First-principles data

Formula  Space group  Theory  Remark  Dissociation barrier of adsorbed H2S (r2SCAN) [eV]  r2SCAN transition-state energy for H2S dissociation [eV]
monoclinic Pd6Au3Ga(31-1) slab  P21/m, No. 11  r2SCAN  on (31−1), next to Pd  0.13  -0.725